First-principles data

formula, symmetry, case, theory, result
Ca4TiN4, P-1, p-type transport, r²SCAN with spin–orbit coupling, maximum PF/τ at room temperature 8.3 ×10¹⁰ W/(m K² s); maximum PF/τ at 900 K 18 ×10¹⁰ W/(m K² s)
In4IBr3, Cmmm, -, r²SCAN+rVV10, electron occupation of the 5s subshell per indium atom 1.9; occupied In 5s band center relative to the valence band maximum -3.38 eV; electron occupation of the 5p subshell per indium atom 0.9; electron occupation of the 5p subshell per iodine atom 5.2; occupied I 5p band center relative to the valence band maximum -3.05 eV; electron occupation of the 4p subshell per bromine atom 5.3
MnCr2Se4, C2/m, -, DFT-r2SCAN, modulus of the chromium nuclear quadrupole coupling e²Qq/h 3.00 MHz; highest nuclear quadrupole resonance frequency of chromium 1.54 MHz
ZrFeRu2C, P4/mmm, -, DFT-r2SCAN, Zr-4d N(E_F) per eV per Zr atom 0.10; Fe-3d N(E_F) per eV per Fe atom 0.32; Ru-4d N(E_F) per eV per Ru atom 0.30; C-2p N(E_F) per eV per C atom 0.053